Computed values

Task: estimate the PBEsol result for cuprostibite (dicopper antimonide).
Answer: unit cell volume 94.82 Å³ and number of formula units Z 2

Q: What does r²SCAN give for CaFeC [P4/nmm]?
A: The conventional cell volume (6 atoms) is 95.85 Å³.